First-principles data

r2SCAN+rVV10 with HSE06 band edges gives interstitial N in alpha-GeTe in R3m a (1-/0) defect level above the top of the valence band of 0.01 eV and a (1-/0) defect level below the bottom of the conduction band of 0.71 eV. DFT-r2SCAN gives Mg_Hf–Sc_Hf in HfZrO4 in Pc (alloy in an ordered configuration) (remark: the host may rearrange around Mg_Hf–Sc_Hf(+2); the host may rearrange around Mg_Hf–Sc_Hf(+1)) a (1+/2+) defect level above the top of the valence band of -0.16 eV. r2SCAN with HSE06 band edges predicts that the point defect N_Al in wurtzite AlN in P63mc (remark: further charges may be stable) has a (1+/2+) defect level above the top of the valence band of 1.28 eV, a (1+/2+) defect level below the bottom of the conduction band of 4.32 eV, a (0/1+) defect level above the top of the valence band of 2.49 eV, a (0/1+) defect level below the bottom of the conduction band of 3.11 eV, a (1-/0) defect level above the top of the valence band of 2.78 eV and a (1-/0) defect level below the bottom of the conduction band of 2.82 eV. DFT-HSE06 gives the point defect O_i in Ca5ZnO6 in C2/m (remark: further charges may be stable) a (0/1+) defect level above the top of the valence band of 0.73 eV, a (0/1+) defect level below the bottom of the conduction band of 4.41 eV, a (2-/0) defect level above the top of the valence band of 3.22 eV and a (2-/0) defect level below the bottom of the conduction band of 1.92 eV. DFT-HSE06 gives the point defect v_La in LaAs2P3 in P21/m a (1-/0) defect level above the top of the valence band of 0.02 eV and a (1-/0) defect level below the bottom of the conduction band of 0.07 eV. DFT-HSE06 predicts that the point defect N_i in TiO glass (atomic ratio Ti:O = 33.3:66.7) (average over sites) (remark: this method failed its lab check; a learned potential made the glass) has a (3-/2-) defect level above the top of the valence band of 2.43 eV, a (3-/2-) defect level below the bottom of the conduction band of 1.81 eV, a (2-/0) defect level above the top of the valence band of 3.34 eV, a (2-/0) defect level below the bottom of the conduction band of 0.90 eV, a (3-/1-) defect level above the top of the valence band of 3.10 eV and a (3-/1-) defect level below the bottom of the conduction band of 1.14 eV. DFT-HSE06 predicts that interstitial Cu in amorphous SnO2 (mean over sites) (remark: this method failed its lab check; a learned potential made the glass) has a (2+/3+) defect level above the top of the valence band of 0.53 eV and a (2+/3+) defect level below the bottom of the conduction band of 1.77 eV. DFT-HSE06 gives holes trapped by the film itself in AlMgO glass (atomic ratio Al:Mg:O = 28.6:14.3:57.1) (average over sites) (remark: this method failed its lab check; a learned potential made the glass) a (1+/2+) defect level above the top of the valence band of 0.80 eV, a (1+/2+) defect level below the bottom of the conduction band of 4.38 eV, a (0/1+) defect level above the top of the valence band of 0.69 eV, a (0/1+) defect level below the bottom of the conduction band of 4.48 eV, a (0/2+) defect level above the top of the valence band of 0.75 eV and a (0/2+) defect level below the bottom of the conduction band of 4.43 eV. DFT-r2SCAN gives the point defect Ru_i in HfO glass (atomic ratio Hf:O = 33.3:66.7) (average over sites) (remark: the same calculation in HSE06 failed its lab check; a learned potential made the glass) a (3+/4+) defect level above the top of the valence band of 0.74 eV, a (2+/3+) defect level above the top of the valence band of 1.39 eV, a (1+/2+) defect level above the top of the valence band of 2.39 eV, a (0/1+) defect level above the top of the valence band of 2.63 eV and a (0/2+) defect level above the top of the valence band of 2.51 eV. DFT-r2SCAN predicts that the point defect Li_i in SiNO glass (atomic ratio Si:N:O = 36.4:18.2:45.5) (average over sites) (remark: the same calculation in HSE06 failed its lab check in oxides; a learned potential made the glass) has a (0/1+) defect level above the top of the valence band of 3.24 eV. DD-RSH-CAM gives the point defect v_S in defect chalcopyrite ZnGa2S4 (remark: further charges may be stable) a (0/2+) defect level above the top of the valence band of 1.67 eV, a (0/2+) defect level below the bottom of the conduction band of 2.49 eV, a (2-/0) defect level above the top of the valence band of 3.38 eV and a (2-/0) defect level below the bottom of the conduction band of 0.77 eV. r2SCAN with HSE06 band edges predicts that the point defect N_O in CoBO3 in R-3c has a (0/1+) defect level above the top of the valence band of 1.08 eV, a (0/1+) defect level below the bottom of the conduction band of 2.18 eV, a (1-/0) defect level above the top of the valence band of 2.76 eV and a (1-/0) defect level below the bottom of the conduction band of 0.50 eV.